Calculated properties

At the r²SCAN+rVV10 level, Ag (100) covered by LaOCl (001) (remark: an idealized interface; this method failed its lab check) shows a clamped-ion inverse interface capacitance of 1.5 m²/F and an EOT increase with ions held fixed of 0.5 Å.